Computed values

Task: estimate the SevenNet-0 (machine-learned potential) result for monoclinic Co4Cu (space group Cm).
Answer: conventional cell volume (20 atoms) 222.8 Å³ and volume per atom 11.14 Å³

Q: What does PET-OMat-S (machine-learned potential) give for orthorhombic HfTiSi4 (space group F222)?
A: The conventional cell volume is 366.4 Å³, the number of formula units Z is 4 and the volume per atom is 15.27 Å³.

Task: estimate the MACE-MPA-0 (machine-learned potential) result for hexagonal close-packed Ru.
Answer: conventional cell volume (2 atoms) 27.73 Å³

Task: estimate the TM result for orthorhombic MnCoCuNi (space group Pmmm).
Answer: conventional cell volume 44.97 Å³ and number of atoms in the cell 4